Computed values

MgAu$_2$Ga$_2$ (Pmmn, no. 59) was studied in r²SCAN+rVV10, where its volume of the unit cell equals 181.3 Å³ and its number of formula units Z equals 2. NbB$_3$ (C2/c, no. 15) was studied in r²SCAN+rVV10, where its volume of the unit cell (Z = 8) equals 275.8 Å³. Within PBEsol, Sn$_2$Hg$_6$Se$_6$TeS (Imm2, no. 44) is found to have a volume of the unit cell of 760.1 Å³ and a number of formula units Z of 2. Within PBE, Nb$_8$FeCoSi$_2$ (P422, no. 89) is found to have a volume of the unit cell (12 atoms) of 192.9 Å³. PtIrAl2 (Fm-3m) was studied in GAM, where its volume of the unit cell equals 226.9 Å³ and its number of atoms in the cell equals 16. Within rev-vdW-DF2, Nb$_3$Se$_5$Cl$_7$ (P2$_1$/m, no. 11) is found to have a volume of the unit cell (Z = 2) of 743.4 Å³. Within PBEsol, CdNi2Al (P4/mmm) is found to have a volume of the unit cell (Z = 1) of 52.26 Å³. Li4Ta3NbO12 (Im-3m) was studied in vdW-DF2, where its volume of the unit cell equals 515.2 Å³ and its number of formula units Z equals 2. Within PET-OMat-S (machine-learned potential), Co$_2$RhAl (P4/mmm, no. 123) is found to have a volume of the unit cell (Z = 1) of 50.05 Å³. Within r2SCAN, CaPd$_2$Au$_4$ (I4/mmm, no. 139) is found to have a volume of the unit cell of 259.4 Å³, a number of formula units Z of 2 and a volume per atom of 18.53 Å³. Within r²SCAN+rVV10, Na$_2$TlGdI$_6$ (C2, no. 5) is found to have a volume of the unit cell of 832.4 Å³, a number of atoms in the cell of 20 and a volume per atom of 41.62 Å³. Ca2PdGa2 (C2/m) was studied in r2SCAN, where its volume of the unit cell equals 452.8 Å³ and its number of formula units Z equals 4. ScGaO$_3$ (R3c, no. 161) was studied in PBE, where its volume of the unit cell (hexagonal axes) equals 330.7 Å³, its number of atoms in the cell equals 30 and its volume per atom equals 11.02 Å³. Within r2SCAN, Ta$_5$Cu (C2/m, no. 12) is found to have a volume of the unit cell (Z = 2) of 207.7 Å³. Zr$_2$Sn$_3$PtSe$_6$Te$_6$ (Cm, no. 8) was studied in rVV10, where its volume of the unit cell (Z = 2) equals 1024 Å³ and its volume per atom equals 28.45 Å³. Sr$_2$Cu$_2$In$_2$Se$_3$S$_3$ (Cm, no. 8) was studied in PET-OMat-S (machine-learned potential), where its volume of the unit cell equals 546.1 Å³, its number of formula units Z equals 2 and its volume per atom equals 22.76 Å³. Al$_2$AsSb (Pmm2, no. 25) was studied in PET-OMAD-S (machine-learned potential), where its volume of the unit cell equals 310.0 Å³ and its number of formula units Z equals 3. Ni7In2Si8O26 (P1) was studied in HSE06, where its volume of the unit cell equals 440.8 Å³ and its number of atoms in the cell equals 43. Mg$_4$CdSnO$_6$ (P$\bar{3}$m1, no. 164) was studied in PBE, where its volume of the unit cell equals 139.9 Å³ and its number of formula units Z equals 1. Within MACE-MPA-0 (machine-learned potential), Cd$_2$ZnSeTe$_2$ (Cm, no. 8) is found to have a volume of the unit cell (Z = 2) of 383.2 Å³. LuAg$_2$ (I4/mmm, no. 139) was studied in vdW-DF3-opt2, where its volume of the unit cell equals 119.7 Å³ and its number of formula units Z equals 2. half-Heusler LuNiBi (F$\bar{4}$3m, no. 216) was studied in PBEsol, where its volume of the unit cell equals 251.3 Å³, its number of formula units Z equals 4 and its volume per atom equals 20.94 Å³. Within r²SCAN+D4, BiGa$_4$AsTe$_4$ (P3m1, no. 156) is found to have a volume of the unit cell of 309.4 Å³ and a number of formula units Z of 1. CoNb (P4/mmm, no. 123) was studied in PET-OMat-S (machine-learned potential), where its volume of the unit cell equals 28.44 Å³ and its number of formula units Z equals 1. CrB-type SrSi (Cmcm, no. 63) was studied in PET-OMAD-S (machine-learned potential), where its volume of the unit cell equals 213.8 Å³ and its number of atoms in the cell equals 8. Within r2SCAN, Ca$_2$BiF (P4/nmm, no. 129) is found to have a volume of the unit cell (8 atoms) of 193.7 Å³. Within r2SCAN, Hf$_{16}$Ta$_2$CdGa$_4$C$_{12}$Bi$_4$ (P2/m, no. 10) is found to have a volume of the unit cell of 673.1 Å³ and a number of atoms in the cell of 39. Within r2SCAN, BaLaGaO4 (P212121) is found to have a volume of the unit cell (Z = 4) of 429.8 Å³ and a volume per atom of 15.35 Å³. Ba$_7$Fe$_6$S$_{14}$ (C2/c, no. 15) was studied in r²SCAN+rVV10, where its volume of the unit cell (Z = 4) equals 2730 Å³. Within r²SCAN+U, VAsO$_4$ (I4$_1$md, no. 109) is found to have a volume of the unit cell (Z = 4) of 235.0 Å³. La$_3$Zn$_4$Ge$_4$ (Immm, no. 71) was studied in r2SCAN, where its volume of the unit cell (22 atoms) equals 469.5 Å³. LuHfTaO$_6$ (C2/c, no. 15) was studied in HSE06, where its volume of the unit cell equals 840.2 Å³, its number of formula units Z equals 8 and its volume per atom equals 11.67 Å³.